Simulation summary

Compound  Symmetry  System  Method  Remark  Result  experiment
trigonal V₄Pt₂CN  P3̄m1  -  r2SCAN meta-GGA  -  wavelength at the reflectance minimum 720 nm; reflectance at the dip minimum 60 %  -
orthorhombic ZrTiGe  Ima2  -  DFT-LDA  -  DOS near E_F (about ±0.4 eV) 0.717 states/eV per atom  -
tetragonal LaAu₂InSn  P4/nmm  -  r2SCAN meta-GGA  -  per-atom electron population of the occupied La(5d) states 2.1; lanthanum 5d band centre (filled states only, Fermi level at zero) -2.21 eV; per-atom electron population of the occupied La(4f) states 0.2; lanthanum 4f band centre (filled states only, Fermi level at zero) -1.62 eV; per-atom electron population of the occupied Au(5d) states 9.6; gold 5d band centre (filled states only, Fermi level at zero) -5.05 eV  -
rhombohedral Ba₃ScRhO₆  R3̄c  at 600 K  r2SCAN meta-GGA  -  cubic anharmonic force as a percentage of the harmonic force at classical thermal displacements 21; percent 4-phonon contribution to τ⁻¹ of heat-carrying phonons 8; tunnelling contribution as a percentage of thermal conductivity 15  -
tetragonal Nb₅W₂  I4/mmm  -  r2SCAN meta-GGA  -  incompressibility 207 GPa  -
MAX-phase Ti₂AlN  -  -  r2SCAN meta-GGA  -  average linear thermal expansion coefficient at 300 K 7.3 10⁻⁶/K; mean CLTE, 300 K to 1000 K 8.6 10⁻⁶/K; direction-averaged linear thermal expansivity at 300 K from a full quasi-harmonic calculation 7.5 10⁻⁶/K; thermal expansivity due to electrons 0.1 10⁻⁶/K; mode-averaged Grüneisen parameter ⟨γ⟩ at T = 300 K 1.41; (∂P/∂T)_V at 300 K 3.6 MPa/K  linear thermal expansion coefficient 10.3 10⁻⁶/K (average over a and c axes, high-temperature diffraction)
tetragonal HfCo₂Ir  P4/mmm  -  r2SCAN meta-GGA  -  ρλ figure of merit along the worst transport axis 43.4 ×10⁻¹⁶ Ω m²  -
triclinic Ti₁₀ON  P1̄  +1% uniaxial strain along [001]  DFT (PBEsol)  -  DOS near E_F (about ±0.4 eV) 0.885 states/eV per atom; energy relative to the unstrained structure 0.974 meV per atom; uniaxial tensile stress (negative in compression) 1.966 GPa  -
orthorhombic TaNi₄B₂  Cmmm  -  r2SCAN meta-GGA  -  ρλ figure of merit along the worst transport axis 8.85 ×10⁻¹⁶ Ω m²; degree of spin polarization of the current 5 %  -
C4H6BF4LiO2  P212121  -  r²SCAN+rVV10  -  incompressibility 11 GPa  -
monoclinic La₄IrPSe₂  P2/m  -  r²SCAN+rVV10  -  interband imaginary permittivity ε″ at 0.5 eV 27; interband imaginary permittivity ε″ at 0.75 eV 8.0; interband imaginary permittivity ε″ at 1 eV 4.3; interband imaginary permittivity ε″ at 1.25 eV 2.9; interband imaginary permittivity ε″ at 1.5 eV 3.1; interband imaginary permittivity ε″ at 2 eV 3.0  -
monoclinic LaFeWO₆  Pc  -  r²SCAN+U shifted to the HSE06 gap  -  E_onset (direct absorption, α = 1/μm) 3.36 eV; calculated excess of the optical onset over the energy gap 0.11 eV; E_onset (direct absorption, α = 10/μm) 3.63 eV; direct contribution to the absorption coefficient at 589 nm 0.00 per μm; theoretical maximum power conversion efficiency of a 0.5 μm thick solar cell from direct absorption 1.9 %  -
rhombohedral BaSrPtGe  R3m  -  optB88-vdW  -  DOS near E_F (about ±0.4 eV) 0.796 states/eV per atom  -
monoclinic LaAgCu  C2/m  (001) surface, 11.5 Å film  WC  doubtful: it includes the strain energy of another functional's geometry  E_surf 1.20 J/m^2  -
monoclinic CdPaBr₆  C2/m  -  r²SCAN+rVV10 shifted to the HSE06 gap  -  index of refraction for b-polarized light (589 nm) 1.91; refractive index at 589 nm at 54° to the c axis 1.95; refractive index at 589 nm for light polarized at 34° to a 1.97  -
Li4FeSi2O7  Cc  -  r²SCAN+U  -  distance to the convex hull 13 meV per atom; density ρ 2.94 g/cm³  -
Ba2Pd6SbP  R-3m  -  r2SCAN meta-GGA  -  per-atom electron population of the occupied Sb(5p) states 3.8; antimony 5p band centre (filled states only, Fermi level at zero) -3.37 eV; per-atom electron population of the occupied P(3p) states 3.7; phosphorus 3p band centre (filled states only, Fermi level at zero) -4.44 eV  -
monoclinic Nd₂(XeF₂)₅(AsF₆)₆  C2/m  -  r²SCAN+rVV10  -  As–F nearest-neighbor distance 1.71 Å; Xe–F nearest-neighbor distance 1.95 Å; Nd–F nearest-neighbor distance 2.33 Å  -
AgPbF4  I4/mcm  -  r2SCAN meta-GGA  -  calculated volume deformation potential of the minimum direct band gap 2.49 eV; logarithmic volume derivative of the magnetic moment 0.28; bulk modulus of elasticity 66.2 GPa  -
tetragonal Fe₆RhIr  P4/mmm  -  r2SCAN meta-GGA  -  Fermi-level density of states 0.29 per eV per atom  -
trigonal Sr₂H₂O₂ClBr  P3m1  -  HSE06 hybrid DFT  -  calculated band-gap energy 5.83 eV  -
PtSi4P4  P1  -  HSE06 hybrid DFT  -  calculated smallest direct band-gap energy E_g,dir 0.73 eV; calculated band gap including spin-orbit coupling 0.31 eV; calculated lowest direct energy gap with spin–orbit effects 0.70 eV  -
Mn3Pd4  I4/mmm  -  r2SCAN meta-GGA  -  calculated band-gap energy 0.00 eV  -
monoclinic SrGeRuO₅  C2/c  -  r2SCAN meta-GGA  -  band gap pressure coefficient -4.1 meV/GPa; calculated band gap volume deformation potential 0.50 eV; calculated volume deformation potential of the minimum direct band gap 0.50 eV; logarithmic volume derivative of the magnetic moment 0.34; bulk modulus of elasticity 123 GPa  -